DFT results

At the PET-OMAD-S (machine-learned potential) level, tetragonal Mo5Ti2Nb (I4/mmm) shows a volume of the conventional unit cell (Z = 2) of 248.1 Å³. At the r²SCAN+U level, monoclinic MoFeO4 (P2/c) shows a volume of the conventional unit cell (12 atoms) of 133.8 Å³. At the DFT-PBEsol level, Rb2InScF6 (Fm-3m) shows a volume of the conventional unit cell (Z = 4) of 763.2 Å³ and a volume per atom of 19.08 Å³. At the DFT-HSE06 level, rhombohedral BiCsCl6 (R-3m) shows a volume of the conventional unit cell (hexagonal axes, 24 atoms) of 875.0 Å³ and a volume per atom of 36.46 Å³. According to DFT-HSE06, orthorhombic InAuPt (Imma) has a volume of the conventional unit cell (12 atoms) of 252.9 Å³. According to DFT-r2SCAN, LaN (P63/mmc) has a volume of the conventional unit cell (4 atoms) of 85.83 Å³. According to DFT-PBEsol, cubic RuLaRa2O6 (Fm-3m) (remark: not the ground state) has a volume of the conventional unit cell of 632.7 Å³ and a number of atoms in the cell of 40. According to DFT-PBEsol, rock-salt InN has a volume of the conventional unit cell (8 atoms) of 99.95 Å³ and a volume per atom of 12.49 Å³. According to revPBE, orthorhombic PdPtSi2 (Pmn2_1) has a volume of the conventional unit cell of 123.8 Å³, a number of atoms in the cell of 8 and a volume per atom of 15.47 Å³. According to MACE-MPA-0 (machine-learned potential), rhombohedral perovskite BiAlO3 has a volume of the conventional unit cell (hexagonal axes, Z = 6) of 348.5 Å³. At the BLYP level, CdI2-type MgI2 (P-3m1) (remark: it relaxed far from the starting structure) shows a volume of the conventional unit cell of 192.2 Å³ and a number of atoms in the cell of 3. According to DFT-HSE06, InZnRhO4 (Imma) has a volume of the conventional unit cell of 330.2 Å³ and a number of atoms in the cell of 28. According to DFT-PBEsol, monoclinic PON (Cc) has a volume of the conventional unit cell (Z = 4) of 152.3 Å³. According to vdW-DF3-opt2, YbAgGe (P-62m) has a volume of the conventional unit cell of 183.3 Å³, a number of atoms in the cell of 9 and a volume per atom of 20.37 Å³. At the HSEsol level, orthorhombic ZnLa2O4 (Cmce) shows a volume of the conventional unit cell of 380.8 Å³ and a number of atoms in the cell of 28. According to DFT-HSE06, monoclinic VCaKO4 (P2_1/c) has a volume of the conventional unit cell of 605.1 Å³ and a number of atoms in the cell of 28. At the PET-OMat-S (machine-learned potential) level, 2H-AlAuO2 (P6_3/mmc) shows a volume of the conventional unit cell of 91.50 Å³ and a number of formula units Z of 2. According to DFT-r2SCAN, CaLa2O3Te (C2/m) has a volume of the conventional unit cell of 576.5 Å³ and a number of formula units Z of 4. At the DFT-r2SCAN level, monoclinic Y2Eu2Se5 (C2/m) shows a volume of the conventional unit cell of 4278 Å³ and a number of atoms in the cell of 144. At the DFT-r2SCAN level, orthorhombic TiZrC2 (Pmmn) shows a volume of the conventional unit cell of 93.24 Å³ and a number of atoms in the cell of 8. According to r²SCAN+rVV10, orthorhombic GaYBa2Te5 (Cmc2_1) has a volume of the conventional unit cell (36 atoms) of 1274 Å³ and a volume per atom of 35.39 Å³. According to DFT-r2SCAN, tetragonal GeIrO4 (P-42_1m) has a volume of the conventional unit cell (Z = 2) of 120.2 Å³. At the DFT-r2SCAN level, Ca3AlN (Pm-3m) shows a volume of the conventional unit cell (5 atoms) of 117.2 Å³ and a volume per atom of 23.45 Å³. According to r²SCAN+U, cubic Rh4Cu3YO12 (Im-3) has a volume of the conventional unit cell of 411.6 Å³ and a number of formula units Z of 2. At the PET-OMat-S+D3(BJ) (machine-learned potential) level, hexagonal BiScO3 (P6_3/mmc) shows a volume of the conventional unit cell of 154.0 Å³ and a number of formula units Z of 2. According to DFT-r2SCAN, MnCoGe (P4/nmm) has a volume of the conventional unit cell of 81.78 Å³ and a number of formula units Z of 2. At the r²SCAN+rVV10 level, tetragonal Ag3Te2 (P-42_1m) shows a volume of the conventional unit cell of 254.6 Å³ and a number of formula units Z of 2. At the SevenNet-l3i5 (machine-learned potential) level, cubic BN shows a volume of the conventional unit cell (8 atoms) of 47.36 Å³ and a volume per atom of 5.920 Å³. According to DFT-r2SCAN, monoclinic AlScSe3 (C2/m) has a volume of the conventional unit cell (20 atoms) of 489.8 Å³ and a volume per atom of 24.49 Å³. According to DFT-HSE06, SrAuO2 (C2/m) has a volume of the conventional unit cell of 253.6 Å³, a number of formula units Z of 4 and a volume per atom of 15.85 Å³. At the r²SCAN+U level, monoclinic Pt2CuNa2O6 (C2/m) shows a volume of the conventional unit cell of 263.8 Å³ and a number of formula units Z of 2. According to N12, orthorhombic InAgSr (Imm2) has a volume of the conventional unit cell (12 atoms) of 324.3 Å³ and a volume per atom of 27.02 Å³.